DFT results

[r2SCAN with HSE06 band edges] Sr3WO6 (space group R-3), Sr interstitial (remark: further charges may be stable): free-to-bound emission linewidth at 300 K (hole capture in charge state +1) = 0.69 eV
[DFT-HSE06] HfZr3O8 (space group I-42m), Nb incorporated on the Zr sublattice, Wyck. 4d, x/a = 0, y/b = 0.5, z/c = 0.25: free-to-bound emission linewidth at 300 K (hole capture in charge state 0) = 0.70 eV
[DFT-HSE06] LaTaO4 (space group Cmc21), La interstitial (remark: The perfect crystal gains by a distortion that a defect or a carrier set off in another calculation, so it is probably unstable at 0 K, and these numbers are for the undistorted form): free-to-bound emission linewidth at 300 K (hole capture in charge state +2) = 0.64 eV
[r2SCAN with HSE06 band edges] MgSeO3 (space group Pnma), F incorporated on the O sublattice, Wyckoff 8d, x = 0.18, y = 0.08, z = 0.36: PL band width W(300 K) for electron capture by the +1 state = 0.78 eV
[r2SCAN with HSE06 band edges] BaSi4O9 (space group P321), interstitial Ba (remark: further charges may be stable): free-to-bound emission linewidth at 300 K (hole capture in charge state +1) = 0.45 eV
[r2SCAN with HSE06 band edges] corundum (Al2O3), Fe interstitial defect (remark: further charges may be stable): PL band width W(300 K) for electron capture by the +3 state = 0.77 eV
[r2SCAN with HSE06 band edges] Ca2HfO4 (space group Pbam), N incorporated on the O sublattice, Wyckoff site 4g, x = 0.23, y = 0.04, z = 0: PL band width W(300 K) for electron capture by the 0 state = 0.70 eV
[r2SCAN with HSE06 band edges] scheelite-type SrMoO4, Mo-on-Sr antisite defect: PL band width W(300 K) for electron capture by the +2 state = 0.68 eV
[r2SCAN with HSE06 band edges] BaPd(PO4)2 (space group C2/m), F on O's site, site 4i at 0.32 0 0.88 (remark: further charges may be stable): free-to-bound emission linewidth at 300 K (hole capture in charge state 0) = 0.53 eV
[DFT-HSE06] GaAlO3 (space group R32), Ga vacancy (remark: further charges may be stable): PL band width W(300 K) for electron capture by the -2 state = 0.81 eV
[r2SCAN with HSE06 band edges] KBOF2 (space group P21/c), O-on-F antisite defect, 4e site (0.42, 0.17, 0.68) (remark: further charges may be stable): PL band width W(300 K) for electron capture by the 0 state = 0.97 eV
[DFT-HSE06] cristobalite-like GeSe2 (space group I-42d), vanadium incorporated on the Ge sublattice: PL band width W(300 K) for electron capture by the 0 state = 0.33 eV
[r2SCAN with HSE06 band edges] SrZrF6 (space group Cmme), interstitial Zr (remark: further charges may be stable): free-to-bound emission linewidth at 300 K (hole capture in charge state +3) = 0.80 eV
[r2SCAN with HSE06 band edges] SiB3 (space group Imma), Si vacancy, Wyckoff site 8h, x = 0, y = 0.15, z = 0.0 (remark: further charges may be stable): free-to-bound emission linewidth at 300 K (hole capture in charge state -1) = 0.36 eV
[r2SCAN with HSE06 band edges] wurtzite BeTe (space group P63mc), interstitial Cu: free-to-bound emission linewidth at 300 K (hole capture in charge state 0) = 0.26 eV
[r2SCAN with HSE06 band edges] MgSO4 (space group Pnma), N on O's site, site 4c at 0.35 0.25 0.46: PL band width W(300 K) for electron capture by the 0 state = 0.97 eV
[r2SCAN+rVV10 with HSE06 band edges] Ca6Sb2AsP (space group P21/c), As vacancy: PL band width W(300 K) for electron capture by the +2 state = 0.33 eV
[r2SCAN+rVV10 with HSE06 band edges] stibnite Sb2S3, Sn incorporated on the Sb sublattice, Wyckoff site 4c, atomic coordinates 0.35, 0.25, 0.97 (remark: further charges may be stable): PL band width W(300 K) for electron capture by the 0 state = 0.37 eV
[r2SCAN with HSE06 band edges] Ga4SnS7 (space group Pc), Ga vacancy, at (0.5, 0.07, 0.0), Wyckoff 2a (remark: further charges may be stable): PL band width W(300 K) for electron capture by the -2 state = 0.42 eV
[r2SCAN with HSE06 band edges] Ca3Al2P4 (space group C2/c), Ca-on-Al antisite defect (remark: further charges may be stable): PL band width W(300 K) for electron capture by the 0 state = 0.41 eV
[r2SCAN with HSE06 band edges] Sr7Zr(BO3)6 (space group R-3), Dy on Sr's site, site 3a at 0 0 0 (remark: further charges may be stable): free-to-bound emission linewidth at 300 K (hole capture in charge state 0) = 0.77 eV
[r2SCAN with HSE06 band edges] Ca2PtSnO6 (space group P21/c), vanadium incorporated on the Sn sublattice: free-to-bound emission linewidth at 300 K (hole capture in charge state 0) = 0.40 eV
[r2SCAN with HSE06 band edges] Ba2HfO4 (space group I4/mmm), Mn on Hf's site (remark: further charges may be stable): free-to-bound emission linewidth at 300 K (hole capture in charge state -1) = 0.67 eV
[r2SCAN with HSE06 band edges] 2H delafossite CuAlO2, Mg incorporated on the Cu sublattice: free-to-bound emission linewidth at 300 K (hole capture in charge state 0) = 0.41 eV